Calculated properties

Calculations on BaScV₂O₈ (P-3m1, No. 164) with r²SCAN yield a mean Bader charge (Ba) of 1.69 e, a mean Bader charge (Sc) of 2.18 e, a mean Bader charge (V) of 2.26 e and a mean Bader charge (O) of -1.05 e.
Calculations on BaAgRu₂O₈ (C2/m, No. 12) with r²SCAN yield a mean Bader charge (Ag) of 0.95 e, a mean Bader charge (Ba) of 1.71 e, a mean Bader charge (Ru) of 2.15 e and a mean Bader charge (O) of -0.87 e.
Calculations on ZrGa₆Al (Cmmm, No. 65) with r²SCAN yield a mean Bader charge (Zr) of 1.24 e, a mean Bader charge (Ga) of -0.32 e and a mean Bader charge (Al) of 0.66 e.
With r²SCAN, we obtain for VZnSn4 (P4/mcc) a mean Bader charge (V) of 0.56 e, a mean Bader charge (Zn) of 0.05 e and a mean Bader charge (Sn) of -0.15 e.